crystal & symmetry & functional & remark & result \\
\hline
NiBi$_{2}$ & C2/m & DFT-PBEsol & - & volume of the conventional unit cell 276.2 Å³; number of formula units Z 4 \\
In2SbAsSeTe5 & Pm & PBE+D3(BJ) & - & volume of the conventional unit cell (10 atoms) 286.8 Å³ \\
TiPd$_{3}$Si$_{3}$ & Pnma & DFT (r2SCAN) & - & volume of the conventional unit cell 420.8 Å³; number of formula units Z 4 \\
NaYS2 & I41/amd & DFT-PBEsol & - & volume of the conventional unit cell (Z = 4) 345.7 Å³; volume per atom 21.60 Å³ \\
Ta2Ru3Rh3 & Pm & HSEsol & - & volume of the conventional unit cell (8 atoms) 112.1 Å³; volume per atom 14.01 Å³ \\
Li$_{2}$YGaTe$_{4}$ & I-4 & DFT-PBEsol & - & volume of the conventional unit cell 521.4 Å³; number of formula units Z 2 \\
CuAu-ordered Ga2AsSb & P-4m2 & MACE-MPA-0 (machine-learned potential) & - & volume of the conventional unit cell 106.9 Å³; number of formula units Z 1 \\
Ni$_{2}$InSn$_{2}$Sb & R-3m & DFT-PBEsol & - & volume of the conventional unit cell (hexagonal axes, Z = 6) 713.2 Å³; volume per atom 19.81 Å³ \\
Y5Ni2Bi & I4/mcm & DFT (r2SCAN) & - & volume of the conventional unit cell 801.0 Å³; number of atoms in the cell 32; volume per atom 25.03 Å³ \\
Li2TiI6 & R-3 & rVV10 & - & volume of the conventional unit cell (hexagonal axes) 875.0 Å³; number of formula units Z 3 \\
PtCo3SnS2 & R-3m & MACE-MPA-0 (machine-learned potential) & - & volume of the conventional unit cell (hexagonal axes, Z = 3) 315.5 Å³; volume per atom 15.02 Å³ \\
cubic CdF$_{2}$ & - & DFT (r2SCAN) & - & volume of the conventional unit cell (12 atoms) 155.9 Å³ \\
Cs$_{2}$SnCl$_{6}$ & Fm-3m & DFT (LDA) & - & volume of the conventional unit cell 995.0 Å³; number of atoms in the cell 36 \\
chalcopyrite MgGeAs$_{2}$ & - & DFT (r2SCAN) & - & volume of the conventional unit cell 394.4 Å³; number of atoms in the cell 16 \\
In$_{2}$NAs & P3m1 & CHGNet 0.3.0 (machine-learned potential) & doubtful: it relaxed to a cell whose proportions differ from the given one's by over 8% & volume of the conventional unit cell 86.61 Å³; number of atoms in the cell 4 \\
GeAs & R-3 & DFT (r2SCAN) & - & volume of the conventional unit cell (hexagonal axes) 6779 Å³; number of formula units Z 90 \\
MgZnO$_{2}$ & R-3m & DFT-PBEsol & - & volume of the conventional unit cell (hexagonal axes, 12 atoms) 114.4 Å³; volume per atom 9.533 Å³ \\
PtGeTe & P2$_{1}$3 & DFT (r2SCAN) & - & volume of the conventional unit cell (Z = 4) 249.6 Å³ \\
ZrSn$_{3}$S$_{6}$Te$_{2}$ & P3m1 & HSE06+D3(BJ) & - & volume of the conventional unit cell 281.4 Å³; number of formula units Z 1 \\
VFe2Pt2 & C2/m & PET-OMat-S (machine-learned potential) & - & volume of the conventional unit cell 136.0 Å³; number of atoms in the cell 10 \\
Ti$_{3}$Ta$_{2}$C$_{4}$ & C2/m & DFT (r2SCAN) & - & volume of the conventional unit cell (Z = 2) 211.0 Å³ \\
W$_{2}$Si & Ibam & AM05 & - & volume of the conventional unit cell 169.9 Å³; number of atoms in the cell 12 \\
spinel LiTi$_{2}$O$_{4}$ & Fd-3m & revPBE & - & volume of the conventional unit cell 615.4 Å³; number of atoms in the cell 56 \\
CuAg$_{3}$I$_{4}$ & P-43m & GFN1-xTB (tight binding) & - & volume of the conventional unit cell (8 atoms) 274.2 Å³; volume per atom 34.27 Å³ \\
HfZrInC & P-6m2 & DFT (r2SCAN) & - & volume of the conventional unit cell (Z = 2) 143.9 Å³; volume per atom 17.99 Å³ \\
Ti4Nb2C3N3 & Pm & DFT-PBEsol & - & volume of the conventional unit cell 120.2 Å³; number of formula units Z 1 \\
NaBaAgSnTe$_{2}$S$_{2}$ & C2 & DFT (r2SCAN) & - & volume of the conventional unit cell (16 atoms) 481.6 Å³ \\
TlBiSSe & P4/mmm & DFT-PBE & - & volume of the conventional unit cell (Z = 1) 110.3 Å³ \\
Mo2W5 & R-3m & PET-MAD-S 1.6 (machine-learned potential) & - & volume of the conventional unit cell (hexagonal axes) 333.6 Å³; number of atoms in the cell 21 \\
VNb$_{3}$ & P4/mmm & MACE-MPA-0 (machine-learned potential) & - & volume of the conventional unit cell (4 atoms) 68.31 Å³; volume per atom 17.08 Å³ \\
Fe4As & Pm-3m & DFT (r2SCAN) & - & volume of the conventional unit cell (5 atoms) 83.24 Å³ \\
CuGaSiO4 & Cc & DFT (r2SCAN) & - & volume of the conventional unit cell (28 atoms) 315.2 Å³; volume per atom 11.26 Å³ \\